Crystal; Symmetry; System; Theory; Remark; Effective mass of electrons [m_e]
As1 Na6 P1 S8; Pm; [001] axis strained by +2%, remaining dimensions unchanged; DFT (PBEsol); doubtful; 1.81